Li2VO9S2 in I4cm, no. 108; r2SCAN+U; S–O nearest-neighbor distance 1.44 Å; V–O nearest-neighbor distance 1.58 Å; Li–O nearest-neighbor distance 1.85 Å
In3AuCa in I4mm, no. 107; r2SCAN; Au–In nearest-neighbor distance 2.67 Å; Ca–Au nearest-neighbor distance 3.31 Å
MgHfIrPd in F-43m; r2SCAN; Hf–Ir nearest-neighbor distance 2.78 Å; Mg–Ir nearest-neighbor distance 2.78 Å; Mg–Pd nearest-neighbor distance 2.78 Å
Sr3Al2Si4 in C2/m; r2SCAN; Al–Si nearest-neighbor distance 2.47 Å; shortest Si–Si bond length 2.51 Å; Sr–Si nearest-neighbor distance 3.07 Å
Mg3Ba2Si4 in C2/m, no. 12; r2SCAN; shortest Si–Si bond length 2.40 Å; Mg–Si nearest-neighbor distance 2.73 Å; Ba–Si nearest-neighbor distance 3.42 Å
CuNi4La2Ge3 in P-4m2, no. 115; r2SCAN; Ni–Ge nearest-neighbor distance 2.40 Å; Ni–Cu nearest-neighbor distance 2.41 Å; La–Cu nearest-neighbor distance 3.16 Å
C12H12N4O3 in P-1, no. 2; r2SCAN+rVV10; H–O nearest-neighbor distance 0.97 Å; H–N nearest-neighbor distance 1.02 Å; C–H nearest-neighbor distance 1.08 Å; C–O nearest-neighbor distance 1.23 Å; C–N nearest-neighbor distance 1.29 Å; shortest C–C bond length 1.39 Å
Ti2AcNaO6 in Imm2, no. 44; r2SCAN; Ti–O nearest-neighbor distance 1.90 Å; Na–O nearest-neighbor distance 2.50 Å; Ac–O nearest-neighbor distance 2.65 Å